La5RuIr2 (Cm) / DFT-r2SCAN / real part ε<sub>1</sub> of the complex permittivity for 633 nm light 1.4 / dielectric loss factor ε″ at 633 nm wavelength 20
ZrTe (zirconium monotelluride) (P4/nmm) / r2SCAN+rVV10 / real part ε<sub>1</sub> of the complex permittivity for 633 nm light 6.0 / dielectric loss factor ε″ at 633 nm wavelength 13
NiIrSe<sub>4</sub> (P2/m) / r2SCAN+rVV10 / real part ε<sub>1</sub> of the complex permittivity for 633 nm light -3.6 / dielectric loss factor ε″ at 633 nm wavelength 21
LaNi<sub>3</sub>As<sub>2</sub> (C2/m) / DFT-r2SCAN / real part ε<sub>1</sub> of the complex permittivity for 633 nm light 1.5 / dielectric loss factor ε″ at 633 nm wavelength 16
LaY<sub>5</sub>Se<sub>6</sub> (C2/m) / DFT-r2SCAN / real part ε<sub>1</sub> of the complex permittivity for 633 nm light -4.5 / dielectric loss factor ε″ at 633 nm wavelength 2.7
Pt2AuB (R3m) / DFT-r2SCAN / real part ε<sub>1</sub> of the complex permittivity for 633 nm light -2.2 / dielectric loss factor ε″ at 633 nm wavelength 21
Ru<sub>4</sub>InSn<sub>6</sub> (I-42m) / DFT-r2SCAN / real part ε<sub>1</sub> of the complex permittivity for 633 nm light 13 / dielectric loss factor ε″ at 633 nm wavelength 15
Ca<sub>5</sub>MgAg<sub>6</sub> (Immm) / DFT-r2SCAN / real part ε<sub>1</sub> of the complex permittivity for 633 nm light -12 / dielectric loss factor ε″ at 633 nm wavelength 6.9